Simulation summary

Task: estimate the r²SCAN result for Mg3V2O8 in Cmce.
Answer: maximum phonon frequency ω_max at the Gamma point (no NAC) 926 cm^-1, wavenumber of the most intense Raman band in the 700–1400 cm⁻¹ region 883 cm^-1, differential Raman cross-section per unit volume of the most intense peak between 700 and 1400 cm⁻¹ 255.4 10⁻⁹ per cm and steradian, integrated intensity of the strongest Raman peak between 700 and 1400 cm⁻¹ relative to the whole spectrum 45 % and total Raman dS/dΩ (non-LO modes, 700–1400 cm⁻¹) 300.1 10⁻⁹ per cm and steradian